Within r2SCAN+U, Rb2NaU2O7 in No. 63 is found to have a distance to the next valence band of its spin of 0.00 eV and a distance to the valence top of the other spin of 0.97 eV.
BaNiF5 in No. 71 was studied in r2SCAN+U, where its distance to the next valence band of its spin equals 0.07 eV.
beta-LVOP was studied in r2SCAN+U, where its distance to the next valence band of its spin equals 0.00 eV.
Sr2InRuO6 in C2/m was studied in r²SCAN, where its distance to the next valence band of its spin equals 0.20 eV.
RbMnO2 in P-1 was studied in r2SCAN+U, where its distance to the next valence band of its spin equals 0.00 eV.
Within r2SCAN+U, elpasolite Cs2KCrF6 is found to have a distance to the next valence band of its spin of 0.00 eV and a distance to the valence top of the other spin of 2.27 eV.
Pr2Mn3Sb4S12 in P-1 was studied in r²SCAN, where its distance to the next valence band of its spin equals 0.06 eV.
Within r2SCAN+rVV10, Rb2LaNpSe4 in No. 10 is found to have a distance to the next valence band of its spin of 0.28 eV.
Tl2VBr2Cl4 in No. 71 was studied in r2SCAN+U+rVV10, where its distance to the next valence band of its spin equals 0.10 eV.
CaEu2TeO6 in No. 148 was studied in r²SCAN, where its distance to the next valence band of its spin equals 0.00 eV.
MgNb4VO12 in No. 1 was studied in r2SCAN+U, where its distance to the next valence band of its spin equals 0.10 eV.
Within r2SCAN+rVV10, Ba3InCmS6 in No. 167 is found to have a distance to the next valence band of its spin of 0.02 eV.
Within r2SCAN+U, TlSr2CoO5 in No. 36 is found to have a distance to the next valence band of its spin of 0.00 eV.
Within r2SCAN+rVV10, FrZnCmSe3 in No. 63 is found to have a distance to the next valence band of its spin of 0.00 eV.
Within r²SCAN, Rb2PdRh2S4 in No. 69 is found to have a distance to the next valence band of its spin of 0.01 eV.
Within r2SCAN+U+rVV10, cobalt tetrachloroaluminate in No. 15 is found to have a distance to the next valence band of its spin of 0.01 eV.
FeV(PO4)2F2 in No. 2 was studied in r2SCAN+U, where its distance to the next valence band of its spin equals 0.11 eV.
Within r2SCAN+rVV10, NaCaNpCl6 in P-31c is found to have a distance to the next valence band of its spin of 0.00 eV and a distance to the valence top of the other spin of 2.54 eV.
WMo2Cl12 in P-31m was studied in r2SCAN+U+rVV10, where its distance to the next valence band of its spin equals 0.02 eV.
Within r2SCAN+U, Sr3CoTaO7 in Fmm2 is found to have a distance to the next valence band of its spin of 0.00 eV.
Within r2SCAN+rVV10, CsSrRuCl6 in No. 149 is found to have a distance to the next valence band of its spin of 0.01 eV.
Within r2SCAN+U, Mn6O11F in No. 1 is found to have a distance to the next valence band of its spin of 0.81 eV.
AgCu2F6 in No. 14 was studied in r²SCAN, where its distance to the next valence band of its spin equals 0.00 eV.
Within r2SCAN+U, SnW(PO4)2 in No. 12 is found to have a distance to the next valence band of its spin of 0.29 eV.
Within r2SCAN+U, Sr2FeScO5 in No. 36 is found to have a distance to the next valence band of its spin of 0.07 eV.
LiNpICl4 in No. 12 was studied in r2SCAN+rVV10, where its distance to the next valence band of its spin equals 0.12 eV.
Ca2U2O7 in No. 2 was studied in r2SCAN+U, where its distance to the next valence band of its spin equals 0.20 eV and its distance to the valence top of the other spin equals 1.26 eV.
spinel FeSc2S4 was studied in r²SCAN, where its distance to the next valence band of its spin equals 0.13 eV.
Within r²SCAN, Li2Cu2TeO6 in No. 12 is found to have a distance to the next valence band of its spin of 0.01 eV.
Within r²SCAN, Li5Cu3O6 in P1 is found to have a distance to the next valence band of its spin of 0.15 eV.
LiCe3SiS7 in P63 was studied in r²SCAN, where its distance to the next valence band of its spin equals 0.00 eV and its distance to the valence top of the other spin equals 1.25 eV.
NiIn2PuO8 in No. 12 was studied in r2SCAN+U, where its distance to the next valence band of its spin equals 0.01 eV.